## Nb₃W₂Mo₄ (P3̄m1)
rev-vdW-DF2 results
cell volume V: 146.6 Å³
number of formula units Z: 1

## Fe₅PtZnNi₃ (P4mm)
DFT (PBEsol) results
unit cell volume: 116.0 Å³
number of atoms in the cell: 10

## SrBi₇ (Pm3̄m)
DFT (r2SCAN) results
conventional cell volume: 286.0 Å³
number of atoms in the cell: 8
volume per atom: 35.75 Å³

## SrPd₂Zn (R3̄m)
MACE-MPA-0 (machine-learned potential) results
unit cell volume (hexagonal axes): 267.9 Å³
number of formula units Z: 3

## GdRh₂Si₂ (I4/mmm)
LAK results
unit-cell volume: 168.3 Å³
number of atoms in the cell: 10

## In₈As₇P (F4̄3m)
r²SCAN+rVV10 results
unit-cell volume: 1777 Å³
number of atoms in the cell: 64

## ScAl₅N₆ (P3m1)
PET-OMAD-S (machine-learned potential) results
unit cell volume (12 atoms): 132.6 Å³

## TiNbS₄ (P2/m)
GFN1-xTB (tight binding) results
remark: doubtful: it relaxed to a cell whose proportions differ from the given one's by over 8%
volume of the conventional unit cell (Z = 1): 95.99 Å³

## hexagonal La₂O₃ (P3̄m1)
hybrid DFT (HSE06) results
unit cell volume (Z = 1): 81.70 Å³

## MoSb₂O₆ (C2/m)
r²SCAN+rVV10 results
volume of the conventional unit cell: 484.9 Å³
number of atoms in the cell: 36

## B2 NiMn
DFT (r2SCAN) results
conventional cell volume (Z = 1): 24.82 Å³

## B₁₀N₈AsP (C222)
PET-OMat-S (machine-learned potential) results
conventional cell volume (Z = 2): 281.1 Å³

## TlAlSe₂ (I4̄2d)
HSEsol results
cell volume V (Z = 4): 436.2 Å³
volume per atom: 27.26 Å³

## InAl₂As₂Sb (Imm2)
PET-OMAD-S (machine-learned potential) results
volume of the conventional unit cell: 316.3 Å³
number of formula units Z: 2

## W₃TeO₁₂ (R3̄)
DFT (PBEsol) results
remark: doubtful: two programs disagree under PBEsol
volume of the unit cell (hexagonal axes): 614.6 Å³
number of formula units Z: 3

## CaRe₂O₈ (P3̄m1)
r²SCAN+rVV10 results
unit-cell volume (Z = 1): 169.8 Å³
volume per atom: 15.44 Å³

## L21 MnCo₂Al
DFT (PBEsol) results
cell volume (Z = 4): 177.9 Å³

## FeNi₃ (I4/mmm)
SevenNet-l3i5 (machine-learned potential) results
cell volume: 87.68 Å³
number of atoms in the cell: 8

## Ti₂Ge (I4/mmm)
BEEF-vdW results
cell volume: 96.44 Å³
number of atoms in the cell: 6

## Ni₂As₂VO₈ (P2₁/c)
PBE+U results
unit cell volume: 318.0 Å³
number of formula units Z: 2

## MoAs₂ (C2/m)
DFT (r2SCAN) results
cell volume: 203.5 Å³
number of atoms in the cell: 12
volume per atom: 16.96 Å³

## Ta8NbV5 (Pm)
MACE-MPA-0 (machine-learned potential) results
cell volume (14 atoms): 231.2 Å³
volume per atom: 16.52 Å³

## Ca3InAs3 (Pnma)
r²SCAN+rVV10 results
volume of the unit cell: 716.0 Å³
number of atoms in the cell: 28

## CsRbCa2P2 (P4mm)
TPSS results
unit cell volume: 206.9 Å³
number of atoms in the cell: 6
volume per atom: 34.48 Å³